DFT results

- Cd7HgTe8 (No. 216), V_Te center, Wyckoff site 16e at 0.87, 0.87, 0.87, growth conditions giving the lowest defect formation energy: r²SCAN+rVV10 with HSE06 band edges (remark: further charges may be stable) formation energy with Fermi level at valence band top (charge +2) 0.81 eV, formation energy with Fermi level at valence band top (charge 0) 1.79 eV
- Tm3SmLi4Te8 (No. 166): r²SCAN+rVV10 shifted to the HSE06 gap (remark: 4f levels left out) calculated onset above band gap 1.21 eV, onset of direct absorption at 10 per μm 2.89 eV, direct absorption at 589 nm 0.18 per μm, efficiency of an ideal solar cell 0.5 μm thick by direct absorption 8.2 %
- RhBiSr3O6 (No. 167): r²SCAN electron mass (in the ab plane) 5.5 m_e, electron mass (along c) 4.9 m_e
- MnZn2Br6 (No. 72): r²SCAN+U+rVV10 formation energy -1.04 eV per atom
- Nb7Co6 (R-3m): r²SCAN density of states within about 0.4 eV of the Fermi level 1.008 states/eV per atom
- gamma-CuI (F-43m): a model fitted to full electron-phonon transport (PBEsol, on bands fitted to HSE06's) best power factor with electrons, as a mean over directions, by a model fitted to full matrix elements 8.7 μW/(cm K²)
- MnGeO3 (R3c): r²SCAN density 5.92 g/cm³, energy above competing phases 89 meV/atom, cohesive energy 4.93 eV/atom; vs observed: MnGeO3 (orthopyroxene, Pbca): density = 4.777 g/cm³ (calculated from lattice constants, X-ray diffraction)
- AlTh2H4 (No. 140), electrons: r²SCAN + spin-orbit coupling (remark: The undoped crystal's own electrons and holes change the coefficient by 10 μV/K or more up to 10²¹ per cm³ at 300 K, up to 10²¹ at 600 K and up to 10²¹ at 900 K, and the second set's often at heavier doping and lower temperature too. Those values, of which some even have their sign reversed, hang on the overlap, and on giving electrons and holes the same relaxation time. r2SCAN can close a real gap. HSE06 gives these bands no gap) Seebeck coefficient at 300 K (doping 1e+18 per cm³) 4 μV/K, Seebeck coefficient at 300 K (doping 1e+19 per cm³) 4 μV/K, Seebeck coefficient at 300 K (doping 1e+20 per cm³) 4 μV/K, Seebeck coefficient at 300 K (doping 1e+21 per cm³) 8 μV/K
- Bi2OSe2 (No. 12): r²SCAN+D3(BJ) calculated band gap 1.14 eV
- In5I5Br (No. 12): r²SCAN+rVV10 electrons per atom (filled shells, In 5s) 1.8, band centre from the Fermi level (filled shells, In 5s) -3.40 eV, electrons per atom (filled shells, In 5p) 1.1, electrons per atom (filled shells, I 5p) 5.2, band centre from the Fermi level (filled shells, I 5p) -2.81 eV, electrons per atom (filled shells, Br 4p) 5.3
- ZnCdSe2 (No. 156), (10-12) face, top layer half a layer of Se, then Zn, from the bulk band edges: HSE surface ionization energy 6.76 eV
- MoxW1−xS2 (x = 0.75)/MoTeSe bilayer: r²SCAN+rVV10 with HSE06 band edges electron barrier from the lower sheet into the upper 0.080 eV
- CrSnO4 (I-4m2): HSE calculated gap of one spin 3.55 eV
- ZrLiNaF6 (No. 149): HSE lowest optical phonon at the zone centre (negative if imaginary) 98.38 cm⁻¹
- Sn6Ru4Mg (No. 121): r²SCAN unscreened plasma energy of free electrons 1.39 eV, least unscreened plasma energy over polarisations 1.17 eV, lowest plasmon 16.03 eV, sunlight absorbed by an opaque piece 55 %, daylight through a 10 nm film 31 %, width of hyperbolic range 0.00 eV
- GaZn5Rh6 (No. 65): r²SCAN electrons per atom (filled shells, Rh 4d) 8.7, band centre from the Fermi level (filled shells, Rh 4d) -2.03 eV, electrons per atom (filled shells, Zn 3d) 10, band centre from the Fermi level (filled shells, Zn 3d) -6.76 eV, electrons per atom (filled shells, Ga 4s) 1.2, band centre from the Fermi level (filled shells, Ga 4s) -7.15 eV